| Formula | Symmetry | Method | Result |
|---|---|---|---|
| Au6In5Bi | R32 | PET-OMAD-S (machine-learned potential) | cell volume V (hexagonal axes, 36 atoms) 809.2 Å³; volume per atom 22.48 Å³ |
| Fe2OF4 | Cc | r2SCAN+U | cell volume V (28 atoms) 317.2 Å³ |
| CdPb3Te4 | Pmm2 | HSE06 | cell volume V (Z = 1) 269.8 Å³ |
| BaCu | Cmcm | r2SCAN | cell volume V 283.2 Å³; number of formula units Z 4; volume per atom 35.40 Å³ |
| Cu3FeSe2S2 | Cmm2 | PET-OMat-S (machine-learned potential) | cell volume V 329.0 Å³; number of formula units Z 2 |
| anosovite-type Ta3N5 | - | LDA | cell volume V 398.1 Å³; number of formula units Z 4 |
| HfGeO4 | Cmmm | PBE | cell volume V (12 atoms) 135.2 Å³; volume per atom 11.26 Å³ |
| SnGeSeTe | Pmc2_1 | optB88-vdW | cell volume V 245.0 Å³; number of atoms in the cell 8 |